{"formula": "TiAgInSn", "sg": "Pmmm", "xc": "OFR2", "volume of the unit cell [Å³]": 76.71, "number of formula units Z": 1}
{"formula": "TaTi", "sg": "Pm-3m", "xc": "MACE-MPA-0 (machine-learned potential)", "unit-cell volume [Å³]": 34.71, "number of formula units Z": 1}
{"formula": "K2Cu2TiSe4", "sg": "P222", "xc": "r2SCAN", "unit cell volume (Z = 2) [Å³]": 438.8, "volume per atom [Å³]": 24.38}
{"formula": "InGa3PAs3", "sg": "Pmm2", "xc": "HSE06", "volume of the conventional unit cell [Å³]": 188.6, "number of atoms in the cell": 8}